Computed values

Task: estimate the r2SCAN+rVV10 result for MgCd2As2 in #164.
Answer: O2 uptake by weight in the first reaction step 4.0 %